When FeAlN [P4/nmm] is calculated with r2SCAN meta-GGA, the unit cell volume (6 atoms) is 60.12 Å³.

We ran DFT (PBE) on barium monogermanide [P212121] and found that its unit cell volume (Z = 8) is 528.3 Å³.

We ran r2SCAN meta-GGA on Ba3NpNb2O9 [P-3m1] and found that its cell volume V (15 atoms) is 224.2 Å³.

We ran PBEsol+D3(BJ) on ordered Ga0.5Al0.5P [P3m1] and found that its unit cell volume is 80.36 Å³ and its number of atoms in the cell is 4.

When FeIrNi [Imm2] is calculated with DFT (PBEsol) (remark: not the ground state; doubtful), the unit cell volume (Z = 2) is 69.06 Å³.

When LaScWO6 [P312] is calculated with DFT (PBEsol), the volume of the conventional unit cell is 123.6 Å³, the number of formula units Z is 1 and the volume per atom is 13.73 Å³.

We ran SevenNet-l3i5 (machine-learned potential) on Pb2GaNbO6 [P4/mmm] and found that its volume of the conventional unit cell (10 atoms) is 131.8 Å³ and its volume per atom is 13.18 Å³.

When TaCoNi2 [I-4m2] is calculated with SevenNet-l3i5 (machine-learned potential), the unit cell volume (8 atoms) is 99.20 Å³ and the volume per atom is 12.40 Å³.

We ran DFT (PBEsol) on TiPdB [P-3m1] and found that its volume of the unit cell (6 atoms) is 71.36 Å³.

We ran r2SCAN meta-GGA on Sc5SbSe4 [Immm] and found that its volume of the conventional unit cell is 428.0 Å³, its number of atoms in the cell is 20 and its volume per atom is 21.40 Å³.

When Pt4ZnGe2 [P4/mmm] is calculated with DFT (PBEsol), the volume of the unit cell (Z = 1) is 108.1 Å³ and the volume per atom is 15.44 Å³.

We ran r²SCAN+rVV10 on CaGa4 [I4/mmm] and found that its conventional cell volume is 195.7 Å³ and its number of atoms in the cell is 10.

We ran r2SCAN meta-GGA on lithium metal [Fm-3m] and found that its conventional cell volume is 84.07 Å³, its number of atoms in the cell is 4 and its volume per atom is 21.02 Å³.

We ran r2SCAN meta-GGA on KVMoO6 [Pnma] and found that its conventional cell volume is 505.4 Å³, its number of atoms in the cell is 36 and its volume per atom is 14.04 Å³.

When Sc2SnS4 [Pnma] is calculated with r2SCAN meta-GGA, the conventional cell volume (28 atoms) is 604.5 Å³.

We ran rev-vdW-DF2 on LaNi [Cmcm] and found that its unit cell volume is 179.0 Å³, its number of atoms in the cell is 8 and its volume per atom is 22.37 Å³.